Formula, Space group, System, Method, Result
As2ZrO5, Cmc21, -, SevenNet-0 (machine-learned potential), ΔH_f -1.9 eV/atom
Rh₂VAl, P4/mmm, -, DFT (r2SCAN), principal EFG component V_zz at the Al site -0.57 ×10²¹ V/m²; asymmetry parameter of the electric field gradient at Al 0.06; abs(C_Q) for Al 2.02 MHz; maximum aluminum nuclear quadrupole resonance (NQR) frequency 0.607 MHz
ordered Ba₀.₂Sr₀.₈O(3 1 -2) surface, C2/m, "outermost layer BaSr₄O₅, subsurface BaSr₄O₅", DFT (r2SCAN), surface formation energy 0.6 J/m^2
YCuZn₆, R-3m, -, DFT (r2SCAN), average Bader volume of Y 16.7 Å^3; average Bader volume of Cu 13.6 Å^3; average Bader volume of Zn 16.3 Å^3
HfPd₉In₂, P4/mmm, -, DFT (r2SCAN), "ε″ (interband, 3 eV) 12; ε″ (interband, 5 eV) 7.3"
GeSiC₃, R-3m, -, DFT (LDA), calculated E_gap (HOMO-LUMO) 0.095 eV
ZrCoPt₂, P4/mmm, -, DFT (r2SCAN), plasma energy ħω_p 2.98 eV; root mean square (RMS) electron velocity on the Fermi surface 4.37 ×10⁵ m/s; figure of merit ρ_0λ 32.1 ×10⁻¹⁶ Ω m²; minimum plasma frequency 2.49 eV; max. plasma freq. 3.19 eV; ρ_0λ along the best axis 26.1 ×10⁻¹⁶ Ω m²
AlGaN (18.75% Al)/AlGaN (93.75% Al) heterojunction on AlN(0001), -, -, HSE06+SOC, band offset CBM(Al₀.₉₃₇₅Ga₀.₀₆₂₅N) − CBM(Al₀.₁₈₇₅Ga₀.₈₁₂₅N) 1.072 eV; calculated band gap E_g of Al₀.₁₈₇₅Ga₀.₈₁₂₅N 3.693 eV; calculated band gap E_g of Al₀.₉₃₇₅Ga₀.₀₆₂₅N 5.474 eV